Computed values

r2SCAN+rVV10 predicts that BaNiO3-type barium titanium sulfide (20-21) has a surface energy of 0.56 J/m².